r2SCAN run on hexagonal Cr2RhN (P-6m2) finished: volume per atom = 11 Å3/atom
HSE06 with spin–orbit coupling run on trigonal ZnSnTeO6 (P321), n-type conduction finished: thermopower at 300 K for a doping level of 1e+18 cm⁻³ = -328 μV K⁻¹, thermopower at 300 K for a doping level of 1e+19 cm⁻³ = -148 μV K⁻¹, thermopower at 300 K for a doping level of 1e+20 cm⁻³ = -39 μV K⁻¹
r2SCAN with HSE06 band edges run on wurtsalt ZnZrN2, nitrogen-site oxygen, Wyckoff 1a, (x, y, z) = (0, 0, 0.63), μi fixed by the compound's decomposition products (remark: further charges may be stable) finished: defect formation energy at mid-gap = 0.36 eV
r2SCAN run on 4H-SiC (P63mc), -1% biaxial strain in the (11-20) plane finished: lowest zone-centre optic mode frequency (negative when imaginary) = 199.4 1/cm, isotropic average of the lattice thermal conductivity tensor at 300 K = 455.4 W m-1 K-1, κph(300 K) perpendicular to the c axis = 487.0 W m-1 K-1, κL along the c axis at 300 K = 392.3 W m-1 K-1, average κL at 300 K (isotopically pure) = 517.5 W m-1 K-1 [expt.: SiC (4H, P63mc): thermal conductivity 4.8 W/(cm K) (single crystal, 5e+15 carriers per cm³, in the basal plane, 298 K, n-type, steady-state temperature difference); unstrained SiC (4H, P63mc): thermal conductivity 4.9 W/(cm K) (300 K), thermal conductivity 345 W/(m K) (single crystal, along c, 300 K, semi-insulating)]
r2SCAN run on tetragonal Zr2Nb2Au (I4/mmm) finished: CIELAB lightness L* = 82, a* (CIELAB colour) = 0.00, CIELAB b* = 5, C* = 5
r2SCAN run on monoclinic NaLi6IrO6 (C2/m) finished: separation of the two highest valence bands in the VBM spin channel = 0.27 eV
r2SCAN run on tetragonal NbCu (P4/mmm) finished: B0 = 174 GPa
r2SCAN run on tetragonal Mg2SnGeP4 (I-4) (remark: signs depend on the cell's orientation) finished: Pockels coefficient r63 = -3.00 pm/V, Pockels coefficient r41 = -2.90 pm/V, Pockels coefficient r51 = 0.46 pm/V, Pockels coefficient r13 = 0.42 pm/V
r2SCAN run on A-site-ordered perovskite SmCu3Fe4O12, (100) face finished: E_surf = 1.4 J m⁻²
r2SCAN+rVV10 run on Im-3m Ta(110) on P-62m TaN(11-20) finished: shortest nearest-neighbour distance across the interface = 2.03 Å
r2SCAN with HSE06 band edges run on MgZn7O8 (Cm), Co on Mg's site finished: ZPL for capture of a valence-band hole (initial charge state 0) = 1.52 eV, Franck–Condon shift for hole capture at charge 0 = 0.65 eV, mean phonon energy of the q → q + 1 hole-capture transition with q = 0 = 59 meV, lower-bound estimate of the Huang–Rhys parameter S for hole trapping in charge state 0 = 11.0, classical nonradiative hole-trapping barrier (defect charge 0 before capture) = 0.29 eV, photoluminescence peak energy for radiative recombination of a valence-band hole with the defect in charge state 0 = 0.87 eV
r2SCAN run on tetragonal HfCuAu (P4/mmm) finished: volume per atom = 17 Å3/atom